First-principles data

- BePtO₃ (R3̄c, #167), temperature: 300: r2SCAN κph ∥ c (300 K, BTE, r2SCAN) 29.31 W/(m K)
- sphalerite (ZnS), temperature: 300: r2SCAN+rVV10 κph ∥ c (300 K, BTE, r2SCAN) 38.64 W/(m K); vs observed: thermal conductivity = 0.264 W/(cm K) (zincblende, 273 K)